Computed values

Task: estimate the r2SCAN+rVV10 result for Fm3̄m Al(110) on an I4/mmm SnF₄(001) substrate, fit 2 (remark: this method failed a lab check: work of separation).
Answer: work of separation 2.03 J/m²

Task: estimate the r2SCAN+rVV10 shifted to the HSE06 gap result for AgSeH (space group Aem2).
Answer: refractive index at long wavelengths 2.39, electronic permittivity 5.73, refractive index at 589 nm 2.62, birefringence at long wavelengths 0.027, birefringence at 589 nm 0.141 and onset of direct absorption at 1 per μm 2.41 eV

Q: What does r2SCAN+U give for Cr₃Ti(PO₄)₆ (space group #1)?
A: The energy above hull is 75 meV/atom and the density is 3.03 g/cm³.

Q: What does AMSET without the carriers' screening of phonons (r2SCAN's bands fitted to HSE06's, with spin-orbit coupling) give for chalcopyrite BeSnP₂?
A: The mobility of holes at 600 K by AMSET is 95 cm²/(V s), the peak power factor with holes at 600 K by AMSET is 42.3 μW/(cm K²), the Seebeck coefficient with 10¹⁹ holes per cm³ at 600 K by AMSET is 389 μV/K, the peak figure of merit with holes at 600 K for an assumed lattice is 1.07, the mobility of holes at 600 K by AMSET along the second-best axis is 98 cm²/(V s) and the rate at which polar phonons scatter holes in the pure crystal at 600 K is 38.7 per ps.